DFT results

- LaCo4Ga (P6/mmm): r2SCAN net magnetization 0.0 Bohr magnetons per atom
- ScPd<sub>9</sub>Ag<sub>2</sub> (P4/mmm): r2SCAN DOS(E<sub>F</sub>) 0.85 per eV per atom
- SrCuMnSe3 (Cmcm): r2SCAN plasma frequency 1.86 eV, √⟨v_F²⟩ 2.52 ×10⁵ m/s, electrical resistivity times electron MFP 38.5 ×10⁻¹⁶ Ω m², smallest principal plasma frequency 1.58 eV, largest intraband plasma frequency 2.10 eV, figure of merit ρλ along the optimal transport axis 31.2 ×10⁻¹⁶ Ω m²
- Ba2EuI6 (P-62m): HSE06 calculated energy band gap 2.8 eV
- Na2U2HfS6 (C2/m): r2SCAN main component V<sub>zz</sub> of the EFG tensor at Na -0.32 ×10²¹ V/m², asymmetry parameter η of the Na EFG tensor 0.07, magnitude of the Na quadrupole coupling constant 0.796 MHz, highest NQR transition frequency for Na 0.398 MHz, main component V<sub>zz</sub> of the EFG tensor at Hf -6.38 ×10²¹ V/m², asymmetry parameter η of the Hf EFG tensor 0.21
- Tl<sub>6</sub>ReCl<sub>12</sub> (R-3): r2SCAN+rVV10 distance between the nearest rhenium and chlorine atoms 2.33 Å, distance between the nearest thallium and chlorine atoms 2.90 Å
- LaMn<sub>2</sub>AlGaC (P4mm): r2SCAN (remark: doubtful) Hill shear modulus 74.97 GPa, Hill Young's modulus E<sub>H</sub> 182.6 GPa, elastic modulus C<sub>11</sub> 197.0 GPa, elastic modulus C<sub>12</sub> 71.00 GPa, elastic modulus C<sub>13</sub> 63.67 GPa, elastic modulus C<sub>33</sub> 182.2 GPa
- Sc<sub>3</sub>FeAl<sub>3</sub>Sn<sub>2</sub> (P-62m): r2SCAN (remark: metallic, and in good metals electrons carry most of the heat) ratio of bulk modulus to shear modulus 1.40, longitudinal wave velocity 5.83 km/s, v<sub>t</sub> 3.52 km/s, average sound speed v<sub>avg</sub> 3.89 km/s, θ<sub>D</sub> 433 K, minimum lattice thermal conductivity 1.0 W/mK
- TaV<sub>2</sub>Te<sub>6</sub> (C2/m): r2SCAN+rVV10 volume 28 Å³/atom
- CdTe(111)B with a Mg<sub>4</sub>Nb<sub>2</sub>O<sub>9</sub>(0001) overlayer: r2SCAN+rVV10 with HSE06 band edges ΔE<sub>v</sub> (Mg<sub>4</sub>Nb<sub>2</sub>O<sub>9</sub> relative to CdTe) -2.80 eV, ΔE<sub>c</sub> (Mg<sub>4</sub>Nb<sub>2</sub>O<sub>9</sub> relative to CdTe) 1.15 eV
- MnCo3Ge2 (P-3m1): r2SCAN, Reuss's bound at 300 K B<sub>R</sub> (300 K, r2SCAN) 176.0 GPa
- Sc5Mg2Ni2Pd (P4/mbm): r2SCAN DOS(E<sub>F</sub>) 0.64 per eV per atom
- CsSmGeS<sub>4</sub> (P2<sub>1</sub>2<sub>1</sub>2<sub>1</sub>): r2SCAN and r2SCAN+rVV10 (remark: signs depend on the cell's orientation) lattice contribution to the linear electro-optic coefficient r<sub>52</sub> -0.59 pm/V, lattice contribution to the linear electro-optic coefficient r<sub>41</sub> -0.14 pm/V, lattice contribution to the linear electro-optic coefficient r<sub>63</sub> -0.15 pm/V
- InF3 (Pm-3m): r2SCAN calculated direct band gap 5.44 eV [experiment: InF3 (R-3c): band gap 8.2 eV]
- SnN<sub>2</sub>Se<sub>2</sub> (C2/m): r2SCAN + SOC VB spin splitting 0.00 meV, valence-band linear Rashba/Dresselhaus spin-splitting coefficient 0.00 eV Å, conduction-band spin splitting Δ<sub>c</sub> 0.00 meV, linear spin-splitting coefficient of the conduction band 0.00 eV Å
- TiAuZnGa (Pmmm), Mg substitutional on Zn, substituted fraction x = 1/8: r2SCAN a-axis length 3.896 Å, length of lattice vector b 3.912 Å, c-axis lattice parameter 4.135 Å, average bond length at the dopant site (12 nearest neighbors) 2.845 Å, per-atom volume change ΔV/V<sub>0</sub> 0.829 %